Computed values

Calculations on zirconium digermanide (ZrGe2) in Cmcm, no. 63 with r²SCAN yield a constant-volume heat capacity at 50 K of 17.4 J/(mol K), a constant-volume heat capacity at 100 K of 46.8 J/(mol K), a constant-volume heat capacity at 200 K of 65.7 J/(mol K), a constant-volume heat capacity at 298 K of 70.5 J/(mol K), a constant-volume heat capacity at 600 K of 73.8 J/(mol K) and a constant-volume heat capacity at 1000 K of 74.4 J/(mol K).